Calculated properties

monoclinic Ni4B3 was studied in r2SCAN meta-GGA, where its shear modulus equals 101 GPa, its Young's modulus equals 266 GPa, its Poisson ratio equals 0.31, its density equals 7.60 g/cm³, its hydrostatic bulk modulus equals 227 GPa and its universal anisotropy index equals 0.63. In the lab, Ni4B3 (C2/c) shows a density of 7.43 g/cm³ (monoclinic, theoretical density from lattice).

Within r2SCAN meta-GGA, Mn3Ga2Al [No. 65] is found to have a shear modulus of 71 GPa and a Young's modulus of 172 GPa.

Within r2SCAN meta-GGA, Be4Si3CN8 [P1] is found to have a shear modulus of 203 GPa and a Young's modulus of 480 GPa.

CuAlSeS [No. 24] was studied in r2SCAN meta-GGA, where its shear modulus equals 35 GPa and its Young's modulus equals 90 GPa.

Within r2SCAN meta-GGA, cadmium monoxide [No. 216] is found to have a shear modulus of 15.5 GPa, a Young's modulus of 44.3 GPa, a Poisson ratio of 0.43, a density of 6.54 g/cm³, a hydrostatic bulk modulus of 107 GPa and a universal anisotropy index of 3.7. As measured, CdO (cubic, Fm-3m) has a density of 8150 kg/m³ (298 K). As measured, CdO (monteponite, Fm-3m) has a bulk modulus of 148 GPa (298 K, isothermal, K' fixed at 4).

Within r2SCAN meta-GGA, strontium tantalum oxynitride [No. 9] is found to have a shear modulus of 81.2 GPa, a Young's modulus of 208 GPa, a Poisson ratio of 0.28, a density of 7.94 g/cm³, a hydrostatic bulk modulus of 153 GPa and a universal anisotropy index of 1.9.

Within r2SCAN meta-GGA, MnPd2Zn3 [No. 47] is found to have a shear modulus of 51 GPa and a Young's modulus of 134 GPa.

Within r2SCAN meta-GGA, Zr6AuSb2 [No. 189] is found to have a shear modulus of 62.5 GPa, a Young's modulus of 160 GPa, a Poisson ratio of 0.28, a density of 8.17 g/cm³, a hydrostatic bulk modulus of 121 GPa and a universal anisotropy index of 0.12.

Within r2SCAN meta-GGA, MgZr2O5 [C2/c] is found to have a shear modulus of 63 GPa and a Young's modulus of 167 GPa.

Within r2SCAN meta-GGA, Ru2GaGe [No. 225] is found to have a shear modulus of 88 GPa and a Young's modulus of 235 GPa.

Within r2SCAN meta-GGA, Zr6ZnO [No. 2] is found to have a shear modulus of 52.0 GPa, a Young's modulus of 135 GPa, a Poisson ratio of 0.30, a density of 6.67 g/cm³, a hydrostatic bulk modulus of 111 GPa and a universal anisotropy index of 0.88.

stibioclaudetite (SbAsO3) was studied in r2SCAN+D4, where its shear modulus equals 18 GPa and its Young's modulus equals 42 GPa.

GaRhF6 [No. 148] was studied in r2SCAN meta-GGA, where its shear modulus equals 43.2 GPa, its Young's modulus equals 102 GPa, its Poisson ratio equals 0.18, its density equals 5.13 g/cm³, its hydrostatic bulk modulus equals 50.0 GPa and its universal anisotropy index equals 3.0.

Within r2SCAN+rVV10, Ba2CaSb2 [No. 72] is found to have a shear modulus of 12.7 GPa, a Young's modulus of 33.3 GPa, a Poisson ratio of 0.31, a density of 4.46 g/cm³, a hydrostatic bulk modulus of 29.4 GPa and a universal anisotropy index of 0.91.

LaFeGeN [No. 129] was studied in r2SCAN meta-GGA, where its shear modulus equals 62.6 GPa, its Young's modulus equals 160 GPa, its Poisson ratio equals 0.28, its density equals 7.12 g/cm³, its hydrostatic bulk modulus equals 121 GPa and its universal anisotropy index equals 0.43.

Nb2O2(Se2O5)(SeO3)2 [No. 7] was studied in r2SCAN meta-GGA, where its shear modulus equals 23.6 GPa, its Young's modulus equals 58.2 GPa, its Poisson ratio equals 0.23, its density equals 4.26 g/cm³, its hydrostatic bulk modulus equals 34.8 GPa and its universal anisotropy index equals 2.2.